With r2SCAN+rVV10, we obtain for Ba5P9 in Fdd2, no. 43 a vibrational Helmholtz free energy at 50 K of 33 meV atom⁻¹, a vibrational Helmholtz free energy at 100 K of 27 meV atom⁻¹, a vibrational Helmholtz free energy at 200 K of 6 meV atom⁻¹, a vibrational Helmholtz free energy at 298 K of -27 meV atom⁻¹, a vibrational Helmholtz free energy at 600 K of -168 meV atom⁻¹ and a vibrational Helmholtz free energy at 1000 K of -414 meV atom⁻¹.
Calculations on an O vacancy defect in In2MoO6 in P42/mnm, no. 136 (Wyckoff position 4f (0.28, 0.28, 0)) with r2SCAN with HSE06 band edges (remark: further charges may be stable) yield a number of unpaired electrons in the +2 charge state of 0.00 and a number of unpaired electrons in the +1 charge state of 1.
Calculations on ordered Hf2.5Zr0.5N2 in C2/m, no. 12 with r2SCAN yield an intermediate principal plasma energy normalized to the largest of 0.85, a solar absorptance α_s (flat surface) of 43 %, a visible light transmission (VLT) at 200 nm film thickness of 0.00 %, a localized surface plasmon resonance quality factor −ε_1/ε_2 at 555 nm of 0.12, a reflectance (555 nm) of 54 % and a polarization contrast in reflectance at 555 nm of 4 points.
With PBEsol, we obtain for Rb2CrBr4 in I4/mmm, no. 139 a magnetic moment per atom of 0.6 μ_B/atom.